[hybrid DFT (HSE06)] Ag7Cu3 (space group P4/mmm): density of states within about 0.2 eV of the Fermi level = 0.247 states/eV per atom
[mBJ] Bi2OS2 (space group Cmc2_1): median energy of the optical transitions = 4.428 eV
[HISS] ZrTa2C (space group Cmmm): volume = 16 Å³/atom
[HSEsol] Pt2ZnGe2 (space group P-3m1), at 8 GPa: volume = 16 Å³/atom
[hybrid DFT (HSE06)] CaMg30MnO32 (space group P4/mmm): calculated band gap = 4.4 eV
[DFT (r2SCAN)] Ni5CuGa3 (space group P6_3/mcm): electrons per atom (filled shells, Ni 3d) = 8.9, band centre from the Fermi level (filled shells, Ni 3d) = -1.93 eV, electrons per atom (filled shells, Cu 3d) = 9.7, band centre from the Fermi level (filled shells, Cu 3d) = -3.24 eV, electrons per atom (filled shells, Ga 4s) = 1.3, band centre from the Fermi level (filled shells, Ga 4s) = -7.45 eV
[r2SCAN with HSE06 band edges] SrAs2O6 (space group P-31m), N on the O site, in the growth that favours it most: formation energy with Fermi level in mid gap = 3.87 eV
[DFT (r2SCAN)] Sr4TlPb3 (space group Im-3m): bulk modulus = 31 GPa
[DFT (r2SCAN)] La8ZnAl2 (space group Immm): resistivity times mean free path along worst axis = 26.3 ×10⁻¹⁶ Ω m²
[DFT-PBEsol] Mg3PtPd8 (space group R-3m) (remark: without LO-TO splitting): highest zone-center phonon = 323 cm-1
[r2SCAN+rVV10] YPSe3S (space group P-1): electron effective mass = 0.88 m_e
[DFT (r2SCAN)] Pu6In2C (space group Fm-3m): largest atomic moment = 4.59 μB, magnetisation = 1.77 T, size of the spin polarisation at Fermi level = 69 %, lead of parallel spins over the best other order = 130 meV per magnetic atom
[DFT-PBEsol] Ra2FeTaO6 (space group Fm-3m), Cl substituting for O, 1 in 24 (remark: not the ground state): net spin moment of the cell = 19 μB, largest spin moment on one atom = 3.747 μB
[DFT (r2SCAN)] SrAl2 (space group P6/mmm), (11-20) facet, 11.6 Å film: calculated band gap = 0.0 eV
[r2SCAN+rVV10 shifted to the HSE06 gap] BiSbO3 (space group Pnnm): onset of direct absorption at 1 per μm = 3.83 eV, calculated onset above band gap = 0.02 eV, onset of direct absorption at 10 per μm = 4.02 eV, direct absorption at 589 nm = 0.00 per μm, efficiency of an ideal solar cell 0.5 μm thick by direct absorption = 0.2 %
[OFR2] wurtzite AlN: isotropic shear modulus = 123 GPa, isotropic Young's modulus = 306 GPa, isotropic Poisson's ratio = 0.248, elastic constant C11 = 386 GPa, elastic constant C12 = 136 GPa, elastic constant C13 = 103 GPa [measured: shear modulus = 126 GPa (ceramic, hot-pressed), Young's modulus = 308 GPa (hexagonal, ceramic), Poisson's ratio = 0.24 (ceramic), C11 = 390 GPa (hexagonal, single crystal, extracted by fitting measured SAW data, surface acoustic wave velocities), C12 = 149 GPa, C13 = 99 GPa]
[hybrid DFT (HSE06)] Rb8O2Cl3 (space group C2/m): calculated band gap = 0.0 eV
[DFT (r2SCAN)] Ni2SbAs3 (space group Pm): colour CIELAB (L*) = 82, colour CIELAB (a*) = 0.00, colour CIELAB (b*) = 0.00, colour CIELAB (C*) = 0.00
[hybrid DFT (HSE06)] Na3Ca2OsO6 (space group C2/m): calculated least direct gap = 3.00 eV
[DFT (r2SCAN)] β-BaAlF5: nearest neighbours (Al–F) = 1.76 Å, nearest neighbours (Ba–F) = 2.60 Å
[r2SCAN+U shifted to the HSE06 gap] Mg2MnF6 (space group P-31m): refractive index at 589 nm (across c) = 1.43, refractive index at 589 nm (along c) = 1.42
[DFT (r2SCAN)] NbHf2Te3SSe2 (space group Cm) (remark: doubtful: it includes the strain energy of another functional's geometry): formation energy = -1.1 eV/atom
[r2SCAN+rVV10] Cu2CdSnTe3S (space group I-42m), random solid solution: mixing energy = 23.6 meV/atom, interaction parameter = 0.251 eV per shared site, density = 5.88 g/cm³, volume above Vegard's law = -0.2 %
[DFT (r2SCAN)] Ca3MgZn (space group Pm-3m): nearest neighbours (Ca–Zn) = 3.27 Å, nearest neighbours (Ca–Mg) = 3.43 Å, nearest neighbours (Ca–Ca) = 3.57 Å